α-nickel pyrophosphate (P21/c) by r²SCAN+U → E_hull 0.0 meV atom⁻¹, density ρ 4.09 g/cm³; vs experiment: Ni2P2O7 (β, C2/m): density 4.1698 g/cm³ (single crystal, 853 K, X-ray density, high-temperature Weissenberg X-ray)